First-principles data

IrCr₂SbO₈ [No. 65], uniaxial strain ε = +1.5% along [001]; HSE06 (remark: doubtful); highest spin magnetic moment among all atomic sites 2.804 Bohr magnetons
1T-Li₂NiO₂, FM configuration; PBEsol+U; highest spin magnetic moment among all atomic sites 1.716 Bohr magnetons
rutile VO2 [P42/mnm], -1% uniaxial strain along [110]; HSE06; highest spin magnetic moment among all atomic sites 0.891 Bohr magnetons; E_strain 1.502 meV per atom; uniaxial stress (tension positive) -5.012 GPa